With r2SCAN meta-GGA, we obtain for KNb4O5F (space group P4/mmm) a shear modulus of 96.4 GPa, a Young's modulus of 241 GPa, a Poisson ratio of 0.25, a density of 5.83 g/cm³, a hydrostatic bulk modulus of 151 GPa and a universal anisotropy index of 1.4.

Calculations on the vanadium self-interstitial in scheelite lutetium orthovanadate with r2SCAN with HSE06 band edges yield a transition level above valence band (+5/+4) of 1.11 eV, a transition level below conduction band (+5/+4) of 3.07 eV, a transition level above valence band (+4/+3) of 1.41 eV, a transition level below conduction band (+4/+3) of 2.76 eV, a transition level above valence band (+3/+2) of 2.11 eV and a transition level below conduction band (+3/+2) of 2.06 eV.

Calculations on CdHgSeTe (space group Pm) (-0.8% uniaxial strain along [001]) with DFT (PBEsol) yield an energy relative to the unstrained cell of 0.227 meV/atom and a uniaxial stress, positive in tension of -0.294 GPa.

Calculations on the (010) surface of Pd3Te2 (space group Ibam) (21.9 Å film) with HSE06 hybrid DFT (remark: doubtful: it includes the strain energy of another functional's geometry) yield a surface energy of 0.38 J/m².

Calculations on LiNbO3-type zinc metagermanate (space group R3c) (at 1.5 GPa) with TPSSh yield a calculated smallest direct gap of 3.035 eV.

Calculations on BaCu3Si (space group R3m) with DFT (PBEsol) (remark: doubtful: the cell is unstable against strain in DFT) yield an elastic constant C11 of 73.20 GPa, an elastic constant C12 of 121.2 GPa, an elastic constant C13 of 48.90 GPa, an elastic constant C33 of 106.9 GPa and an elastic constant C44 of -75.03 GPa.

With DFT (PBEsol), we obtain for the (210) surface plane of AgIn3 (space group Pm-3m) a work function of 4.05 eV.

Calculations on a substitutional chlorine impurity at the oxygen site (ClO) in witherite (barium carbonate) (site 4c at 0.09 0.25 0.6, in the growth that favours it most) with r2SCAN with HSE06 band edges yield a formation energy with Fermi level in mid gap of 2.67 eV.

With r2SCAN meta-GGA, we obtain for HfZrN2O (space group I4mm) (at 9 GPa) a change in volume of -4.957 %.

With r2SCAN meta-GGA, we obtain for K3ScCl6 (space group R-3) (+2.4% uniaxial strain along [0001]) an energy relative to the unstrained cell of 0.943 meV/atom and a uniaxial stress, positive in tension of 0.415 GPa.

Calculations on electrons in Ag2HgSI2 (space group Cmc21) with r2SCAN + SOC yield a Seebeck coefficient at 300 K (doping 1e+18 per cm³) of -329 μV/K, a Seebeck coefficient at 300 K (doping 1e+19 per cm³) of -148 μV/K and a Seebeck coefficient at 300 K (doping 1e+20 per cm³) of -41 μV/K.

With r2SCAN with HSE06 band edges, we obtain for a substitutional germanium impurity at the arsenic site (GeAs) in KCu4AsS4 (space group P21) (in the growth that favours it most) (remark: further charges may be stable) a formation energy with Fermi level in mid gap of 0.46 eV.

Calculations on Cr2Si5O12 (space group P-1) with r2SCAN+U yield a formation energy of -2.77 eV per atom.

With r2SCAN+rVV10, we obtain for MgSiAs2(110) (I-42d) on top of Sr2Ge(001) (Pnma) a work of separation of 1.20 J/m², a shortest distance across of 2.50 Å and an interface dipole of 2.02 eV.

Calculations on CoNiAs (space group Amm2) with r2SCAN meta-GGA yield a largest spin moment within a sphere of 1.39 μB.

Calculations on the (130) surface plane of ThNi5Si3 (space group Cmcm) with the study of adsorption in HSE06+D4 (starting from r2SCAN's structures) yield an adsorption energy of CO by HSE06+D4 of -1.957 eV.

With r2SCAN+U, we obtain for K3MnBrF6 (space group P4/mbm) an energy above hull of 49 meV/atom and a density of 2.96 g/cm³.

Calculations on Fe3CoNi2 (space group Cmmm) with r2SCAN meta-GGA yield a net magnetic moment of 2.01 μB per atom.

With SevenNet-0 (machine-learned potential), we obtain for TaNbPt14 (space group P-1) a volume of 15.9 Å³ per atom.

Calculations on AgBi2RhO6 (space group R3) (at 300 K) with r2SCAN meta-GGA yield a frequency below which heat is carried in 100 nm grains (50%) of 52 cm-1 and a frequency below which heat is carried in 100 nm grains (90%) of 229 cm-1.

Calculations on sodium zinc antimonide (NaZnSb) (space group P4/nmm) with r2SCAN+rVV10 yield a bulk modulus of 36 GPa.

Calculations on Ba2MgRh4Sn3 (space group P-4m2) with r2SCAN meta-GGA (remark: metallic, and in good metals electrons carry most of the heat) yield a bulk over shear modulus of 2.77, a longitudinal sound speed of 4.05 km/s, a transverse sound speed of 2.00 km/s, a mean sound speed of 2.24 km/s, a Debye temperature of 235 K and a minimum lattice thermal conductivity of 0.55 W/(m K).

Calculations on Ba4FeRuO8 (space group Cmmm) (at 300 K) with r2SCAN+U yield a cubic forces at classical thermal displacements percent of harmonic of 16, a four phonon percent of heat carrying phonons scattering of 5 and a tunnelling percent of conductivity of 6.

With r2SCAN+rVV10, we obtain for C4H12AgNSe5 (space group Cc) a mean Bader charge (Ag) of 0.31 e, a mean Bader charge (C) of 0.22 e, a mean Bader charge (N) of -1.06 e, a mean Bader charge (H) of 0.08 e and a mean Bader charge (Se) of -0.21 e.

With r2SCAN+rVV10, we obtain for La6AsP3S2 (space group C2/m) a plasma frequency of 3.64 eV, a rms Fermi velocity of 6.86 ×10⁵ m/s, a resistivity times mean free path of 26.4 ×10⁻¹⁶ Ω m², a lowest plasma frequency of 3.57 eV, a highest plasma frequency of 3.74 eV and a resistivity times mean free path along best axis of 25.8 ×10⁻¹⁶ Ω m².

With r2SCAN+rVV10, we obtain for SrAuSbTe3 (space group P21/m) an energy above hull of 88 meV/atom, a cohesive energy of 3.34 eV/atom, a density of 7.03 g/cm³ and a formation energy with spin-orbit coupling of -0.653 eV/atom.

With HSE06 + SOC, we obtain for AlxGa1−xN (x = 0.875)/AlxGa1−xN (x = 0.5), pseudomorphic on AlN(0001) (remark: this method failed a lab check: barrier for holes) a hole barrier from the first layer into the second of -0.394 eV.

Calculations on PrY3S6 (space group P21/m) (at 300 K) with r2SCAN meta-GGA yield a median free path (heat carriers) of 35 nm, a median speed (heat carriers) of 2.6 km/s and a median lifetime (heat carriers) of 14 ps.

Calculations on amorphous Fe66Nb20B14 with r2SCAN meta-GGA (remark: a learned potential made the glass; this method failed its lab check) yield a vibrational thermal conductivity at 300 K of 0.79 W/(m K).

With r2SCAN meta-GGA, we obtain for Ti6Co2Ni (space group Fmmm) a volume of 14.4 Å³ per atom.

Calculations on YIn3N4 (space group Cmc21) with r2SCAN meta-GGA yield a net magnetic moment of 0.00 μB per atom.

Calculations on Rb2TaCl6 (space group Fm-3m) with DFT-LDA yield a volume of 24.8 Å³ per atom.